1L-WS2/ZrSiSe; r2SCAN+rVV10; unrelaxed work of separation 0.291 J/m²; spacing 3.403 Å; work function of the contact 4.909 eV; change of vacuum level on adding the sheet 0.066 eV
1L-h-BN/HfSiS; r2SCAN+rVV10; unrelaxed work of separation 0.280 J/m²; spacing 3.364 Å; work function of the contact 4.752 eV; change of vacuum level on adding the sheet -0.187 eV
1L-GeSe/Pd(111); r2SCAN+rVV10; unrelaxed work of separation 2.328 J/m²; work function of the contact 5.324 eV; change of vacuum level on adding the sheet -1.019 eV
monolayer MoSSe (S side down) on Pd(110); r2SCAN+rVV10; unrelaxed work of separation 1.683 J/m²; spacing 2.133 Å; work function of the contact 4.811 eV
1L-WSSe (S side down)/Rh(111); r2SCAN+rVV10; unrelaxed work of separation 1.41 J/m²; spacing 2.23 Å; work function of the contact 5.22 eV; change of vacuum level on adding the sheet -1.12 eV
1L-WSi2N4/Cr(110); r2SCAN+rVV10; unrelaxed work of separation 0.929 J/m²; spacing 2.20 Å; work function of the contact 5.06 eV; change of vacuum level on adding the sheet -1.75 eV
1L-GaSe/NbN(100); r2SCAN+rVV10; unrelaxed work of separation 0.862 J/m²; spacing 2.78 Å; work function of the contact 3.15 eV; change of vacuum level on adding the sheet 0.551 eV
monolayer GaSe on Ga(010); r2SCAN+rVV10; unrelaxed work of separation 0.292 J/m²; spacing 3.23 Å; work function of the contact 4.76 eV
monolayer PdSe2 on Os(0001); r2SCAN+rVV10 (remark: the sheet didn't stay whole); unrelaxed work of separation 3.49 J/m²; spacing 2.17 Å; work function of the contact 5.42 eV; change of vacuum level on adding the sheet -0.172 eV
1L-WSi2N4/Al(110); r2SCAN+rVV10; unrelaxed work of separation 0.277 J/m²; spacing 3.47 Å; work function of the contact 4.05 eV; change of vacuum level on adding the sheet -0.355 eV
monolayer TiS3 on ZrSiS; r2SCAN+rVV10; unrelaxed work of separation 0.344 J/m²; spacing 3.14 Å; work function of the contact 4.84 eV; change of vacuum level on adding the sheet 0.198 eV
1L-GeSe/Mo(100); r2SCAN+rVV10 (remark: the sheet didn't stay whole); unrelaxed work of separation 4.761 J/m²; work function of the contact 3.917 eV; change of vacuum level on adding the sheet 0.698 eV
1L-ZrSe2/Tl(10-10); r2SCAN+rVV10; unrelaxed work of separation 0.529 J/m²; spacing 2.79 Å; work function of the contact 3.69 eV; change of vacuum level on adding the sheet 1.38 eV
1L-GaS/TiS2; r2SCAN+rVV10; unrelaxed work of separation 0.236 J/m²; spacing 3.35 Å; work function of the contact 6.00 eV; change of vacuum level on adding the sheet -0.190 eV
1L-antimonene/Ta(111); r2SCAN+rVV10 (remark: the sheet didn't stay whole); unrelaxed work of separation 4.906 J/m²; spacing 1.123 Å; work function of the contact 3.935 eV; change of vacuum level on adding the sheet 0.668 eV
1L-ZrSe2/TiS2; r2SCAN+rVV10; unrelaxed work of separation 0.254 J/m²; spacing 3.29 Å; work function of the contact 6.01 eV; change of vacuum level on adding the sheet -0.131 eV
monolayer MoSe2 on TiN(110); r2SCAN+rVV10; unrelaxed work of separation 1.247 J/m²; spacing 2.477 Å; work function of the contact 3.073 eV; change of vacuum level on adding the sheet 1.171 eV
1L-MoS2/NbN(100); r2SCAN+rVV10; unrelaxed work of separation 1.259 J/m²; spacing 2.758 Å; work function of the contact 3.217 eV; change of vacuum level on adding the sheet 1.258 eV
1L-ZrNCl/Cu(110); r2SCAN+rVV10; unrelaxed work of separation 0.501 J/m²; spacing 2.466 Å; work function of the contact 4.475 eV
monolayer α-In2Se3 (tetrahedral In down) on In(101); r2SCAN+rVV10; unrelaxed work of separation 0.333 J/m²; spacing 3.29 Å; work function of the contact 3.96 eV; change of vacuum level on adding the sheet 1.56 eV
1L-SnS2/NiSi2(111); r2SCAN+rVV10; unrelaxed work of separation 0.545 J/m²; spacing 2.49 Å; work function of the contact 4.73 eV
1L-ZrSe2/ZrTe2; r2SCAN+rVV10; unrelaxed work of separation 0.247 J/m²; spacing 3.49 Å; work function of the contact 5.01 eV; change of vacuum level on adding the sheet 0.213 eV